Computed values

Ba2Au3InSb4 (P-4m2); r²SCAN+rVV10; volume-normalized absorption cross section of a small nanosphere in water (400–700 nm) 15 μm²/μm³; volume-normalized absorption cross section of a small nanosphere in water (700–1350 nm) 6.0 μm²/μm³
Pd2AuAl2 (P4/mbm); r²SCAN; volume-normalized absorption cross section of a small nanosphere in water (400–700 nm) 15 μm²/μm³; volume-normalized absorption cross section of a small nanosphere in water (700–1350 nm) 8.6 μm²/μm³
LaAu2GaAl (I-4m2); r²SCAN; volume-normalized absorption cross section of a small nanosphere in water (400–700 nm) 19 μm²/μm³; volume-normalized absorption cross section of a small nanosphere in water (700–1350 nm) 6.0 μm²/μm³
BaAuSnGe2 (I4mm); r²SCAN; volume-normalized absorption cross section of a small nanosphere in water (400–700 nm) 15 μm²/μm³; volume-normalized absorption cross section of a small nanosphere in water (700–1350 nm) 4.0 μm²/μm³
YSc2Al2 (Cmcm); r²SCAN; volume-normalized absorption cross section of a small nanosphere in water (400–700 nm) 14 μm²/μm³; volume-normalized absorption cross section of a small nanosphere in water (700–1350 nm) 3.8 μm²/μm³
HfTiZn2In (Amm2); r²SCAN; volume-normalized absorption cross section of a small nanosphere in water (400–700 nm) 16 μm²/μm³; volume-normalized absorption cross section of a small nanosphere in water (700–1350 nm) 5.0 μm²/μm³
Ba2Mg15Al2 (R-3m); r²SCAN; volume-normalized absorption cross section of a small nanosphere in water (400–700 nm) 10 μm²/μm³; volume-normalized absorption cross section of a small nanosphere in water (700–1350 nm) 2.5 μm²/μm³
LaMg4Ni (Pmma); r²SCAN; volume-normalized absorption cross section of a small nanosphere in water (400–700 nm) 20 μm²/μm³; volume-normalized absorption cross section of a small nanosphere in water (700–1350 nm) 4.9 μm²/μm³
Pd7GaGe2 (I4/mmm); r²SCAN; volume-normalized absorption cross section of a small nanosphere in water (400–700 nm) 19 μm²/μm³; volume-normalized absorption cross section of a small nanosphere in water (700–1350 nm) 4.6 μm²/μm³
Ti6TaIn (R-3m); r²SCAN; volume-normalized absorption cross section of a small nanosphere in water (400–700 nm) 13 μm²/μm³; volume-normalized absorption cross section of a small nanosphere in water (700–1350 nm) 5.2 μm²/μm³
Fe5Si3 (Im-3m); r²SCAN; volume-normalized absorption cross section of a small nanosphere in water (400–700 nm) 10 μm²/μm³; volume-normalized absorption cross section of a small nanosphere in water (700–1350 nm) 2.3 μm²/μm³
Zr3Te2 (I4/mmm); r²SCAN+rVV10; volume-normalized absorption cross section of a small nanosphere in water (400–700 nm) 10 μm²/μm³; volume-normalized absorption cross section of a small nanosphere in water (700–1350 nm) 6.2 μm²/μm³
BiTi4N2S (P-6m2); r²SCAN; volume-normalized absorption cross section of a small nanosphere in water (400–700 nm) 19 μm²/μm³; volume-normalized absorption cross section of a small nanosphere in water (700–1350 nm) 4.6 μm²/μm³
titanium monosulfide (TiS) (I41md); r²SCAN; volume-normalized absorption cross section of a small nanosphere in water (400–700 nm) 15 μm²/μm³; volume-normalized absorption cross section of a small nanosphere in water (700–1350 nm) 4.5 μm²/μm³
Sr2Au3Ga (Fmmm); r²SCAN; volume-normalized absorption cross section of a small nanosphere in water (400–700 nm) 29 μm²/μm³; volume-normalized absorption cross section of a small nanosphere in water (700–1350 nm) 10 μm²/μm³
MgHf2TiN4 (Imma); r²SCAN; volume-normalized absorption cross section of a small nanosphere in water (400–700 nm) 26 μm²/μm³; volume-normalized absorption cross section of a small nanosphere in water (700–1350 nm) 15 μm²/μm³
Mg4TaPd5 (P4/mmm); r²SCAN; volume-normalized absorption cross section of a small nanosphere in water (400–700 nm) 25 μm²/μm³; volume-normalized absorption cross section of a small nanosphere in water (700–1350 nm) 4.3 μm²/μm³
MoPt6Zn (P4/mmm); r²SCAN; volume-normalized absorption cross section of a small nanosphere in water (400–700 nm) 7.5 μm²/μm³; volume-normalized absorption cross section of a small nanosphere in water (700–1350 nm) 2.6 μm²/μm³
Sr4AlGe3 (Pmm2); r²SCAN; volume-normalized absorption cross section of a small nanosphere in water (400–700 nm) 13 μm²/μm³; volume-normalized absorption cross section of a small nanosphere in water (700–1350 nm) 5.8 μm²/μm³
Pt3Ge2Si2 (C2/m); r²SCAN; volume-normalized absorption cross section of a small nanosphere in water (400–700 nm) 15 μm²/μm³; volume-normalized absorption cross section of a small nanosphere in water (700–1350 nm) 5.4 μm²/μm³
CuTiS2 (R3m); r²SCAN; volume-normalized absorption cross section of a small nanosphere in water (400–700 nm) 11 μm²/μm³; volume-normalized absorption cross section of a small nanosphere in water (700–1350 nm) 3.4 μm²/μm³
CoS2 (Pnnm); r²SCAN; volume-normalized absorption cross section of a small nanosphere in water (400–700 nm) 10 μm²/μm³; volume-normalized absorption cross section of a small nanosphere in water (700–1350 nm) 9.8 μm²/μm³
Y4Rh7Ge6 (Im-3m); r²SCAN; volume-normalized absorption cross section of a small nanosphere in water (400–700 nm) 13 μm²/μm³; volume-normalized absorption cross section of a small nanosphere in water (700–1350 nm) 4.2 μm²/μm³
Fe4Rh5Pt (P4/mmm); r²SCAN; volume-normalized absorption cross section of a small nanosphere in water (400–700 nm) 10 μm²/μm³; volume-normalized absorption cross section of a small nanosphere in water (700–1350 nm) 4.2 μm²/μm³
Ba2PtGe (P21/m); r²SCAN; volume-normalized absorption cross section of a small nanosphere in water (400–700 nm) 17 μm²/μm³; volume-normalized absorption cross section of a small nanosphere in water (700–1350 nm) 5.7 μm²/μm³
Fe3Co4 (R-3m); r²SCAN; volume-normalized absorption cross section of a small nanosphere in water (400–700 nm) 15 μm²/μm³; volume-normalized absorption cross section of a small nanosphere in water (700–1350 nm) 5.1 μm²/μm³
YPt6B2 (P6/mmm); r²SCAN; volume-normalized absorption cross section of a small nanosphere in water (400–700 nm) 17 μm²/μm³; volume-normalized absorption cross section of a small nanosphere in water (700–1350 nm) 6.4 μm²/μm³
MgNi6As4 (P-6m2); r²SCAN; volume-normalized absorption cross section of a small nanosphere in water (400–700 nm) 17 μm²/μm³; volume-normalized absorption cross section of a small nanosphere in water (700–1350 nm) 6.7 μm²/μm³
La2Ga6Sn (P-3m1); r²SCAN; volume-normalized absorption cross section of a small nanosphere in water (400–700 nm) 11 μm²/μm³; volume-normalized absorption cross section of a small nanosphere in water (700–1350 nm) 3.2 μm²/μm³
YPdAs2 (P4/nmm); r²SCAN; volume-normalized absorption cross section of a small nanosphere in water (400–700 nm) 22 μm²/μm³; volume-normalized absorption cross section of a small nanosphere in water (700–1350 nm) 5.1 μm²/μm³
Y2PSe (Pmmn); r²SCAN; volume-normalized absorption cross section of a small nanosphere in water (400–700 nm) 9.3 μm²/μm³; volume-normalized absorption cross section of a small nanosphere in water (700–1350 nm) 26 μm²/μm³
protactinium diphosphide (PaP2) (P4/nmm); r²SCAN; volume-normalized absorption cross section of a small nanosphere in water (400–700 nm) 11 μm²/μm³; volume-normalized absorption cross section of a small nanosphere in water (700–1350 nm) 5.2 μm²/μm³